Calculated properties

r²SCAN+rVV10 predicts that AgHg2GaTe4 in No. 31 has a formation enthalpy of -0.2 eV atom⁻¹.

DFT (r2SCAN) predicts that Be2GeSiP4 in I-4 has a peak electromechanical coupling k² of the shear thickness mode of 0.3 %, a largest thin-film piezoelectric coefficient e_31,f of 0.16 C m⁻² and a max. energy harvesting FoM of 0.3 GPa.

r²SCAN+SOC gives p-type transport in Bi2OSe2 in No. 129 (remark: The undoped crystal's own electrons and holes change the coefficient by 10 μV/K or more up to 10¹⁹ per cm³ at 600 K and up to 10²⁰ at 900 K, and the second set's often at heavier doping and lower temperature too. Those values, of which some even have their sign reversed, hang on the gap, and on giving electrons and holes the same relaxation time. r2SCAN usually makes a gap too narrow. HSE06 gives these bands a gap of 0.48 eV) a Seebeck coefficient (1e+18 cm⁻³ doping, 900 K) of -74 uV/K, a Seebeck coefficient (1e+19 cm⁻³ doping, 900 K) of 57 uV/K, a Seebeck coefficient (1e+20 cm⁻³ doping, 900 K) of 221 uV/K and a Seebeck coefficient (1e+21 cm⁻³ doping, 900 K) of 116 uV/K.

DFT (r2SCAN) gives La3RhPd in No. 14 a first-neighbor distance r(La–Rh) of 2.89 angstrom and a first-neighbor distance r(La–Pd) of 2.95 angstrom.

r²SCAN with HSE06 band edges gives Co on Ge's site in pseudowollastonite-type BaGeO3 in C2/c (site 8f at 0.12 0.46 0.25) a charge-state transition level (2+/+) under the CBM of 5.13 eV, a charge-state transition level (+/0) referenced to the VBM of 1.20 eV, a charge-state transition level (+/0) under the CBM of 4.22 eV, a charge-state transition level (0/-) referenced to the VBM of 2.68 eV and a charge-state transition level (0/-) under the CBM of 2.74 eV.

DFT (r2SCAN) predicts that Cr3Si-type Ti3Hg has an ω_p of 2.27 eV, a Fermi velocity v_F (rms) of 1.94 ×10⁵ m/s and a λ × ρ_0 of 19.7 ×10⁻¹⁶ Ω m².

DFT (r2SCAN) predicts that neutral antisite Ga on the As sublattice (Ga_As) (site 3 of 4) in Ga6AlAs4Sb3 in No. 1 (28-atom supercell, elemental reference states) (remark: doubtful) has a ΔE_f of 1.9 eV.

DFT (r2SCAN) predicts that popovite (Cu5O2(AsO4)2) has a ⟨V_Bader⟩(Cu) of 10.2 Å³, a ⟨V_Bader⟩(As) of 7.7 Å³ and a ⟨V_Bader⟩(O) of 13.0 Å³.

HSE06+SOC gives electrons in Sr5Sb3F in I4/mcm a (S²σ/τ)_max at T = 300 K of 11 ×10¹⁰ W/(m K² s), a (S²σ/τ)_max at T = 600 K of 29 ×10¹⁰ W/(m K² s) and a (S²σ/τ)_max at T = 900 K of 42 ×10¹⁰ W/(m K² s).

DFT (r2SCAN) predicts that the (112) surface of TaMn2Pt9 in P4/mmm has a surface energy of 2.1 J/m2.

r²SCAN+U predicts that Sr2CuWO6 in I4/m has a crystal density of 6.92 g cm⁻³ and an energy relative to competing phases of 9 meV atom⁻¹.

DFT (PBEsol) predicts that the Zr5Sn2C3 (0001) surface in No. 166 has a surface energy of 2.0 J/m2.

DFT (PBEsol) gives LiZn2InO4 in No. 121 a lowest zone-centre optic mode frequency (negative when imaginary) of 119.7 cm-1.

r²SCAN+rVV10 gives cubic LaRu2(111) on tetragonal HgCdTe2(001) [zincblende (100)] a closest atomic contact across the interface of 2.63 angstrom and an interfacial dipole energy of -1.40 eV.

r²SCAN+U+rVV10 predicts that Li2Mn3I8 in No. 166 has an absolute value of the spin moment μ_S at the Mn site (SOC included) of 4.63 μB.

r²SCAN+U predicts that La2CoPdO6 in No. 14 has an elastic shear modulus of 58.7 GPa, an elastic modulus of 157 GPa, a Poisson ratio of 0.34, a crystal density of 7.19 g cm⁻³, an incompressibility K of 160 GPa and an elastic anisotropy (universal index) of 0.27.

r²SCAN with hybrid band edges gives the amorphous GaScO3/GaN interface (remark: a learned potential made the glass) a valence band offset (barrier for holes) of 1.043 eV.

DFT (r2SCAN) predicts that LaPd2P2 in P4/nmm has a perceptual lightness L* of 71, an a* of -2, a b* value of 0.00 and a chroma C* of 2.

DFT (r2SCAN) gives LiAuSn in No. 194 an incompressibility of 70 GPa.

DFT (r2SCAN) gives YSc3In4 in I4/mmm a formation enthalpy of -0.5 eV atom⁻¹.

DFT (r2SCAN) predicts that Gd5Pt2In4 in No. 55 has a d ln μ/d ln V of the magnetic moment μ of 0.01 and an incompressibility K of 72.8 GPa.

hybrid DFT (HSE06) predicts that the Ca2ScSbO6 (001) surface in No. 14 (Ca2O2 termination above 2 O, from the bulk band edges) has a conduction band minimum below the vacuum level of 0.0 eV.

DFT (PBEsol) gives PtLi2In in No. 123 a lowest zone-centre optic mode frequency (negative when imaginary) of 85.46 cm-1, a phonon-induced electrical resistivity parallel to the basal plane at 300 K of 10.69 μΩ-cm, a c-axis ρ_e-ph at 300 K of 18.22 μΩ-cm, an EPC constant λ of 0.520 and an electron mean free path (EMFP) at 300 K of 8.776 nm.

DFT (PBEsol) gives Al4N3P in No. 6 a formation enthalpy of -1.1 eV atom⁻¹.

r²SCAN on a learned potential's paths predicts that O vacancy migration in rhombohedral perovskite LaAlO3 (ion charge: -2, path: the easiest) has a migration barrier of 0.60 eV.

DFT (r2SCAN) gives GaMo4Se4S4 in F-43m a computed band gap of 0.4 eV.

r²SCAN+SOC predicts that the HfIrAl2 (010) surface in No. 63 (thickness t = 4.8 Å) has a computed band gap of 0.0 eV.

DFT (r2SCAN) predicts that Ba4ErRu3O12 in No. 8 has a formation enthalpy of -2.4 eV atom⁻¹.

hybrid DFT (HSE06) predicts that CaBeSbH in No. 156 has an incompressibility of 56 GPa.

DFT-LDA predicts that a neutral Sr self-interstitial (Sr_i) in SrRhAs in No. 194 (24-site supercell) has a N(E) within ~0.4 eV of E_F of 0.664 states/eV per atom.

DFT (r2SCAN) predicts that NbCoAs2 in No. 62 has a density of states at the Fermi level of 0.50 per eV per atom.

DFT (r2SCAN) gives the Ca2Al3Si (10-11) surface in No. 191 a surface energy of 1.0 J/m2.